Computed values

With r2SCAN+U, we obtain for Rb2FeO3 (Cmcm) a unit cell volume (Z = 4) of 405.4 Å³ and a volume per atom of 16.89 Å³.
Calculations on CdCu₂S₂SiTe₂ (Fmm2) with r²SCAN yield a cell volume of 745.6 Å³, a number of formula units Z of 4 and a volume per atom of 23.30 Å³.
With r2SCAN+rVV10, we obtain for FH₃N (R3̄m) a unit cell volume (hexagonal axes, Z = 6) of 235.8 Å³.
Calculations on CN₄Zr₅ (P6̄m2) with MACE-MPA-0 (machine-learned potential) yield a unit cell volume of 126.4 Å³ and a number of atoms in the cell of 10.
With r²SCAN, we obtain for AlGa5PAs2Sb3 (Cm) a unit cell volume (Z = 2) of 607.3 Å³ and a volume per atom of 25.30 Å³.
Calculations on Ga5AgSeS7 (R3m) with HSE06 yield a volume of the conventional unit cell (hexagonal axes, 42 atoms) of 825.6 Å³ and a volume per atom of 19.66 Å³.
Calculations on GeO₇Si₂Zn (C2) with PBEsol yield a unit cell volume of 227.4 Å³, a number of atoms in the cell of 22 and a volume per atom of 10.34 Å³.
With LDA, we obtain for Sn3S2Se (P-3m1) a conventional cell volume (6 atoms) of 143.8 Å³ and a volume per atom of 23.96 Å³.
Calculations on PdAuCu3 (C2/c) with PBEsol yield a unit cell volume of 263.3 Å³ and a number of atoms in the cell of 20.
Calculations on GaAlN2 (P3m1) with LDA yield a unit-cell volume of 43.60 Å³ and a number of atoms in the cell of 4.
With PBEsol, we obtain for MgSr₅ (P6̄2m) a unit cell volume of 276.7 Å³, a number of atoms in the cell of 6 and a volume per atom of 46.12 Å³.
With r2SCAN+rVV10, we obtain for Hf3TiBi5 (P63/mcm) a unit cell volume of 433.8 Å³ and a number of formula units Z of 2.
Calculations on AgIn3P2Te2 (P-4m2) with HSE06 yield a cell volume V (8 atoms) of 236.7 Å³.
Calculations on F₂HTl (R3̄m) with N12 yield a cell volume V (hexagonal axes) of 235.1 Å³, a number of atoms in the cell of 12 and a volume per atom of 19.59 Å³.
With PET-MAD-S 1.6 (machine-learned potential), we obtain for Pb5Ge3Si2 (Cm) a unit-cell volume of 625.6 Å³, a number of formula units Z of 2 and a volume per atom of 31.28 Å³.
With PBEsol, we obtain for AsBZr₂ (Cmcm) a conventional cell volume (16 atoms) of 260.9 Å³ and a volume per atom of 16.30 Å³.
Calculations on ordered Hf₀.₂₅Ti₀.₇₅O₂ (C222) with PBEsol yield a unit cell volume (24 atoms) of 287.0 Å³.
Calculations on AsAu₄Ca₄Sb₃ (Imm2) with r²SCAN yield a cell volume V of 595.9 Å³ and a number of formula units Z of 2.
With HSE06, we obtain for HgMoO₄ (C2/c) a volume of the unit cell (24 atoms) of 340.1 Å³ and a volume per atom of 14.17 Å³.
Calculations on LuPd₂Sn (Fm3̄m) with LDA yield a unit-cell volume (Z = 4) of 282.9 Å³.
Calculations on LaMnSi (P4/nmm) with revTPSS yield a unit cell volume of 121.4 Å³, a number of atoms in the cell of 6 and a volume per atom of 20.23 Å³.
With r²SCAN, we obtain for AlF₇Se (P1) a conventional cell volume (27 atoms) of 402.8 Å³.
With r²SCAN, we obtain for Au₂Y₃Zn (P4/mmm) a volume of the unit cell of 137.3 Å³ and a number of atoms in the cell of 6.
Calculations on InPdSn (P6₃mc) with PET-OMat-S (machine-learned potential) yield a volume of the unit cell of 138.9 Å³ and a number of atoms in the cell of 6.